compound  space group  method  result
MoSBr  F-43m  r2SCAN shifted to the HSE06 gap  direct absorption coefficient at 589 nm 0.93 per μm; ideal solar cell efficiency for a 0.5 μm thick absorber with direct absorption only 18.3 %
TiTaFeRu intermetallic  F-43m  r2SCAN meta-GGA  NN Ta–Fe separation 2.67 angstrom; NN Ta–Ru separation 2.67 angstrom; NN Ti–Fe separation 2.67 angstrom